| compound | symmetry | functional | remark | result |
|---|---|---|---|---|
| RbHf3N4 | P-6m2 | r²SCAN | the magnetic order is undecided | magnetic moment 0.82 μB/formula unit |
| Al2NiZr6 | P-62m | r²SCAN | - | magnetic moment per formula unit 0.00 μB |
| Pd3Bi | Pmmn | r²SCAN | - | magnetic moment 0.00 μB/formula unit |
| NaPb3PmO5 | Pmma | r²SCAN | 4f moments left out | total magnetic moment 0.00 μB per formula unit |
| Ir3B | R-3c | r²SCAN | - | total spin moment per formula unit 0.00 μB |
| SnNb4Hf2C2P3 | P-6m2 | r²SCAN | - | net magnetic moment 0.00 μB per formula unit |
| RhNiO4 | P2/m | r²SCAN | - | magnetic moment 0.00 μB/formula unit |
| Ir8ReMn | P4/m | LDA | another spin order may be lower | magnetic moment per formula unit 2.35 μB |
| Ga25TlSbAs25 | P1 | r2SCANh | - | magnetic moment per formula unit 0.00 μB |
| RhV | Pm-3m | GGA-PBEsol | - | net moment 1.60 μB/formula unit |
| In5Ir | Pmma | r2SCAN+rVV10 | - | total magnetic moment 0.00 μB/formula unit |
| Na2(OH)I | P21/m | GGA-PBE | - | net magnetic moment 0.00 μB/formula unit |
| uranium tetraboride | P4/mbm | rev-vdW-DF2 | - | magnetic moment 0.00 μB/formula unit |
| boron subarsenide (B6As) | - | r2SCAN+rVV10 | - | total magnetic moment per formula unit 0.00 μB |
| Co3Nb3GeSi2 | P-6 | WC | another spin order may be lower | total magnetic moment 1.11 μB per formula unit |
| Y2C12Te3 | P-3 | r2SCAN+rVV10 | - | magnetic moment 0.00 μB per formula unit |
| Sc2La2Sr2O7S | Cmmm | r²SCAN | - | net magnetic moment 0.00 μB/formula unit |
| B1 erbium monosulfide | - | GGA-PBE | not the ground state | total spin moment per formula unit 2.25 μB |
| NiIr7 | Fm-3m | r²SCAN | - | magnetic moment per formula unit 2.55 μB |
| CdSb2O6 | P-31m | r²SCAN | - | net magnetic moment 0.00 μB/formula unit |
| VCuRbO4 | P31c | PBE+U | another spin order may be lower | total spin moment 1.00 μB/formula unit |
| Ta2HgSrO7 | Imma | HSE06 | - | magnetic moment 0.00 μB per formula unit |
| RuCa2Br6 | P-31m | r²SCAN | - | total spin moment 0.00 μB per formula unit |
| Zr2Sc3Na3O6N2 | R-3m | r2SCAN+rVV10 | - | net moment 0.00 μB/formula unit |
| CrBO4 | I-4 | r2SCAN+rVV10 | another spin order may be lower | total magnetic moment per formula unit 1.00 μB |
| Fe5Si | P-3m1 | WC | - | magnetic moment 9.68 μB/formula unit |
| V64Si31C32Sb | P-6m2 | GGA-PBEsol | - | total spin moment 0.00 μB/formula unit |
| CaYFeH5 | Imm2 | r²SCAN | - | total magnetic moment per formula unit 0.00 μB |
| Fe7Si3 | R-3m | r²SCAN | - | total magnetic moment 0.00 μB per formula unit |
| GeS3 | P-3m1 | r2SCAN+rVV10 | - | magnetic moment 0.00 μB/formula unit |
| Al3CdSb5 | P21 | r²SCAN | - | total spin moment 0.00 μB per formula unit |
| tantalum disulfide | Ama2 | r2SCAN+rVV10 | - | total magnetic moment per formula unit 0.00 μB |